Simulation summary

r2SCAN+rVV10 predicts that a film of SrCaSi(001) on PbClF(001) has a work of separation of 0.85 J m⁻², a minimum atom–atom distance between film and substrate of 2.61 Å and a dipole potential step across the interface of -2.11 eV.